Computed values

With r²SCAN, we obtain for the Mn_Si defect in melt-quenched amorphous SiN1.333 (EF pinned at the VBM, reservoirs: δ-Mn and elemental Si, site-averaged) (remark: the same calculation in HSE06 failed its lab check in oxides; a learned potential made the glass) a formation energy (charge +1) of 3.21 eV, a formation energy (charge 0) of 3.20 eV, a formation energy (charge -1) of 4.09 eV and a formation energy (charge -2) of 6.18 eV.

Calculations on the Y_Hf defect in melt-quenched amorphous Hf2Si2N2O5 (site-averaged, EF at VBM, referenced to hcp Y and hcp Hf) with r²SCAN (remark: the same calculation in HSE06 failed its lab check in oxides; a learned potential made the glass) yield a formation energy (charge 0) of 1.30 eV and a formation energy (charge -1) of 1.57 eV.

With r²SCAN, we obtain for the Cu_i defect in melt-quenched amorphous SnO2 (averaged over sites, Fermi level at top of valence band, copper in equilibrium with its fcc metal) (remark: the same calculation in HSE06 failed its lab check; a learned potential made the glass) a formation energy (charge +3) of -2.66 eV, a formation energy (charge +2) of -2.45 eV and a formation energy (charge +1) of -0.75 eV.

Calculations on the Os_Ta defect in melt-quenched amorphous Ta2O5 (averaged over sites, EF = E_VBM, μ_Os from hcp Os and μ_Ta from bcc Ta) with r²SCAN (remark: the same calculation in HSE06 failed its lab check; a learned potential made the glass) yield a formation energy (charge +1) of 6.37 eV, a formation energy (charge 0) of 8.00 eV, a formation energy (charge -1) of 10.43 eV, a formation energy (charge -2) of 13.37 eV and a formation energy (charge -3) of 16.77 eV.

With r²SCAN, we obtain for the Te_Al defect in melt-quenched amorphous Al2O3 (averaged over sites, EF = E_VBM, μ_Te from trigonal Te, μ_Al from fcc Al) (remark: the same calculation in HSE06 failed its lab check; a learned potential made the glass) a formation energy (charge +3) of 6.06 eV, a formation energy (charge +2) of 5.96 eV, a formation energy (charge +1) of 5.57 eV and a formation energy (charge 0) of 8.39 eV.

Calculations on the H_i defect in melt-quenched amorphous HfSiO4 (arithmetic mean over sites, Fermi level at EV, with respect to molecular H2) with HSE (remark: this method failed its lab check; a learned potential made the glass) yield a formation energy (charge +1) of -3.53 eV and a formation energy (charge -1) of 4.50 eV.

Calculations on the F_i defect in melt-quenched amorphous TeO2 (arithmetic mean over sites, Fermi level at EV, with respect to molecular F2) with HSE (remark: this method failed its lab check; a learned potential made the glass) yield a formation energy (charge 0) of -1.18 eV and a formation energy (charge -1) of -0.39 eV.

Calculations on N on O's site in amorphous TiO2 (mean over sites, Fermi level at the valence band's top, against N2 molecules and O2 molecules) with HSE (remark: this method failed its lab check; a learned potential made the glass) yield a formation energy (charge +1) of 2.27 eV, a formation energy (charge 0) of 5.14 eV and a formation energy (charge -1) of 7.06 eV.